Ca₃Ag₈ (Im-3m, No. 229) by GGA-PBEsol -> unit cell volume 938.4 Å³, number of formula units Z 4, volume per atom 21.33 Å³
Mg₂GeSiAs₄ (I-4, No. 82) by r²SCAN+rVV10 -> unit cell volume (16 atoms) 380.0 Å³, volume per atom 23.75 Å³
Ca₂Cu₂PAs (P-6m2, No. 187) by PET-MAD-S 1.6 (machine-learned potential) -> volume of the conventional unit cell 114.4 Å³, number of atoms in the cell 6
WTi₂Al₃ (Amm2, No. 38) by GGA-PBEsol -> cell volume V (Z = 2) 185.0 Å³, volume per atom 15.42 Å³
CaB₂GeO₆ (R-3, No. 148) by optB88-vdW -> conventional cell volume (hexagonal axes, 30 atoms) 305.8 Å³
Sc3AgZn2 (P-3m1) by PET-OMat-S (machine-learned potential) -> volume of the unit cell (Z = 1) 116.2 Å³
α-NbO₂ by r2SCAN meta-GGA -> cell volume (Z = 32) 1129 Å³
SiH₄ (I-43m, No. 217) by vdW-DF-cx -> volume of the unit cell 147.2 Å³, number of formula units Z 2
CaCdCu₄O₆ (Pmm2, No. 25) by r2SCAN meta-GGA -> cell volume 144.2 Å³, number of formula units Z 1
Cs₃CoI₅ (Pnma, No. 62) by r²SCAN+U+rVV10 -> unit cell volume (Z = 4) 1658 Å³
CaMgSnO4 (Imma) by r2SCAN meta-GGA -> volume of the unit cell (Z = 4) 366.2 Å³, volume per atom 13.08 Å³
CsReO3S (Pnma) by r2SCAN meta-GGA -> unit cell volume 560.9 Å³, number of formula units Z 4
HfNb₂VC₄ (R3m, No. 160) by MACE-MPA-0 (machine-learned potential) -> volume of the unit cell (hexagonal axes) 265.9 Å³, number of formula units Z 3
TiP-type ZrAs by MACE-MPA-0 (machine-learned potential) -> conventional cell volume (Z = 4) 164.2 Å³
CuHgSCl (P2/m) by r2SCAN meta-GGA -> cell volume V (8 atoms) 176.2 Å³
MgRh4Al3 (I4/mmm) by PET-MAD-S 1.6 (machine-learned potential) -> volume of the conventional unit cell (32 atoms) 432.1 Å³